* C12H12BN8O4PbRe in P-1: r2SCAN+rVV10 nearest neighbours (C–H) 1.07 Å, nearest neighbours (C–N) 1.32 Å, nearest neighbours (B–N) 1.54 Å, nearest neighbours (Re–O) 1.72 Å, nearest neighbours (Pb–N) 2.43 Å
* rhombohedral bismuth scandium oxide BiScO$_3$ in No. 160: r2SCAN meta-GGA nearest neighbours (Sc–O) 2.03 Å, nearest neighbours (Bi–O) 2.15 Å
* triclinic copper rhenium oxide CuRe$_2$O$_8$ in No. 2: r2SCAN+rVV10 nearest neighbours (Re–O) 1.70 Å, nearest neighbours (Cu–O) 1.93 Å
* monoclinic Zn$_3$AsI$_2$Cl in No. 6: r2SCAN+rVV10 nearest neighbours (Zn–As) 2.36 Å, nearest neighbours (Zn–Cl) 2.50 Å, nearest neighbours (Zn–I) 2.59 Å
* LaPd4Al6 in P-6m2: r2SCAN meta-GGA nearest neighbours (Pd–Al) 2.53 Å, nearest neighbours (La–Pd) 3.28 Å
* monoclinic C$_{16}$H$_{14}$CaN$_2$O$_4$ in No. 15: r2SCAN+rVV10 nearest neighbours (C–H) 1.08 Å, nearest neighbours (C–O) 1.25 Å, nearest neighbours (C–N) 1.32 Å, nearest neighbours (C–C) 1.36 Å, nearest neighbours (Ca–O) 2.35 Å
* monoclinic intermetallic La$_2$Ni$_2$Ga in No. 15: r2SCAN meta-GGA nearest neighbours (Ni–Ni) 2.58 Å, nearest neighbours (Ni–Ga) 2.60 Å, nearest neighbours (La–Ni) 2.86 Å
* triclinic SrCaYBiO$_6$ in No. 2: r2SCAN meta-GGA nearest neighbours (Bi–O) 2.09 Å, nearest neighbours (Y–O) 2.22 Å, nearest neighbours (Ca–O) 2.35 Å, nearest neighbours (Sr–O) 2.49 Å
* tetragonal barium lanthanum platinum oxide BaLa$_2$PtO$_5$ in No. 127: r2SCAN meta-GGA nearest neighbours (Pt–O) 2.01 Å, nearest neighbours (La–O) 2.34 Å, nearest neighbours (Ba–O) 2.97 Å
* BiB3O6 in Pca21: r2SCAN meta-GGA nearest neighbours (B–O) 1.42 Å, nearest neighbours (Bi–O) 2.29 Å
* tetragonal barium gallium aluminum sulfide BaGaAlS$_4$ in No. 125: r2SCAN+rVV10 nearest neighbours (Al–S) 2.26 Å, nearest neighbours (Ga–S) 2.29 Å, nearest neighbours (Ba–S) 3.26 Å
* orthorhombic intermetallic Ca$_2$Zn$_2$In$_3$ in No. 63: r2SCAN meta-GGA nearest neighbours (Zn–In) 2.66 Å, nearest neighbours (Ca–In) 3.22 Å